Computed values

* Li2Ba2AsBi [P-6m2]: PBEsol cell volume V (6 atoms) 175.2 Å³
* LaPtPO [P21/m]: r2SCAN+rVV10 unit cell volume 293.9 Å³, number of formula units Z 4
* K3PuO4 [Cmmm]: r2SCAN conventional cell volume (Z = 2) 281.3 Å³, volume per atom 17.58 Å³
* AcUN3 [Pm-3m]: r2SCAN cell volume 80.00 Å³, number of formula units Z 1, volume per atom 16.00 Å³
* HfSSe [R3m]: PET-MAD-S 1.6 (machine-learned potential) unit cell volume (hexagonal axes, 36 atoms) 880.6 Å³
* BaCaSn2O6 [Amm2]: PBEsol unit cell volume 272.5 Å³, number of formula units Z 2
* Cd2AlGaBi2Te2 [Pm]: r2SCAN unit cell volume 268.6 Å³, number of atoms in the cell 8
* K2MnBAsO6 [P2_1]: r2SCAN+U unit cell volume 331.3 Å³, number of atoms in the cell 22
* trirutile NiTa2O6: PET-OMat-S (machine-learned potential) unit cell volume (18 atoms) 209.9 Å³
* TaSbO5 [Amm2]: PBEsol unit-cell volume (14 atoms) 193.5 Å³
* Sc2V2SiGe [I4mm]: GAM conventional cell volume (12 atoms) 195.7 Å³
* Ba3Ni2PdO9 [P6_3/mmc]: r2SCAN+U cell volume (30 atoms) 413.4 Å³